DFT (r2SCAN) run on RbAl(SO4)2 in P-3m1 finished: ab-plane hole mass = 2.8 m0, effective mass of holes in the c direction = 5.8 m0
DFT (r2SCAN) run on NaFeUN3 in P21/m finished: m*h,b = 5.3 m0, hole effective mass at 12° from the c* axis = 40 m0
DFT (r2SCAN) run on FrLiCdO2 in C2/m finished: effective mass of holes in the c direction = 1.6 m0, m*h,b = 2.5 m0, hole effective mass perpendicular to the bc plane = 9.9 m0
r²SCAN+rVV10 run on GeSeS in P21/c finished: hole effective mass at 10° from the c axis = 0.70 m0, m*h,b = 1.1 m0, m* of holes at 10° from the normal to (100) = 2.1 m0
DFT (r2SCAN) run on FeGeSi30 in P1 finished: hole mass 9° off [011] = 0.21 m0, hole mass 14° off [01−1] = 0.44 m0, m* of holes at 12° from the normal to (100) = 0.78 m0
r²SCAN+rVV10 run on C12H8N2NaO8P in P-1 finished: hole mass 4° off [110] = 15 m0
DFT (r2SCAN) run on Cs2PbF8 in C2/m finished: m*h,b = 13 m0, hole mass 23° off [101] = 28 m0
r²SCAN+rVV10 run on Hg2SeBrCl in C2/m finished: m*h,b = 1.1 m0, mh at 2° to [100] = 2.3 m0, hole effective mass at 2° from the c* axis = 13 m0
r²SCAN+U run on CoFeF6 in P-1 finished: m*h (∥ [1−1−1]) = 3.6 m0, mh at 11° to [100] = 16 m0, hole mass 12° off [01−1] = 22 m0
r²SCAN+rVV10 run on C4H12Si in Pnma finished: mh* (∥ a) = 2.9 m0, effective mass of holes in the c direction = 10 m0, m*h,b = 11 m0
DFT (r2SCAN) run on K2CdO2 in Pbcn finished: effective mass of holes in the c direction = 4.8 m0, m*h,b = 7.2 m0, mh* (∥ a) = 16 m0
r²SCAN+rVV10 run on RbLa2AgS4 in Cmcm finished: mh* (∥ a) = 0.55 m0, effective mass of holes in the c direction = 2.4 m0, m*h,b = 14 m0
r²SCAN+rVV10 run on K3LaAc2S6 in C2/m finished: m*h,b = 3.0 m0, hole mass 24° off [101] = 3.1 m0, hole mass 18° off [10−1] = 5.8 m0
r²SCAN+rVV10 run on ZnMnTe2 in R3m finished: ab-plane hole mass = 0.48 m0, effective mass of holes in the c direction = 6.2 m0
r²SCAN+rVV10 run on CsCoNpS3 in Cmcm finished: effective mass of holes in the c direction = 1.0 m0, mh* (∥ a) = 4.2 m0
r²SCAN+rVV10 run on C15H10ClNOS2 in P-1 finished: m*h,b = 3.5 m0, hole mass 8° off [101] = 26 m0
DFT (r2SCAN) run on Mg5(BO3)3F in Pnma finished: effective mass of holes in the c direction = 2.3 m0, mh* (∥ a) = 12 m0, m*h,b = 16 m0
DFT (r2SCAN) run on LiSbSiO5 in C2/c finished: m* of holes at 4° from the normal to (100) = 1.5 m0, hole effective mass at 4° from the c axis = 3.3 m0, m*h,b = 4.3 m0
r²SCAN+rVV10 run on Cs2YbCl4 in I4/mmm finished: ab-plane hole mass = 34 m0
r²SCAN+rVV10 run on Rb2NaScBr6 in I4/m finished: ab-plane hole mass = 3.4 m0, effective mass of holes in the c direction = 1.2 m0
DFT (r2SCAN) run on MgSiP2 in Pna21 finished: mh* (∥ a) = 0.30 m0, m*h,b = 1.2 m0, effective mass of holes in the c direction = 2.0 m0
r²SCAN+rVV10 run on CsKCl2 in R-3m finished: ab-plane hole mass = 4.9 m0, effective mass of holes in the c direction = 3.8 m0
r²SCAN+rVV10 run on KLuPo2 in P63/mmc finished: ab-plane hole mass = 0.33 m0, effective mass of holes in the c direction = 6.4 m0
DFT (r2SCAN) run on Ra3CaTa2O9 in P-3m1 finished: ab-plane hole mass = 2.6 m0, effective mass of holes in the c direction = 3.2 m0